{"compound": "K3YU2O9", "space_group": "P-3m1, no. 164", "method": "r²SCAN shifted to the HSE06 gap", "refractive index at long wavelengths": 1.98, "electronic permittivity": 3.92, "refractive index at 589 nm": 2.04, "birefringence at long wavelengths": 0.007, "birefringence at 589 nm": 0.009, "Abbe number": 24}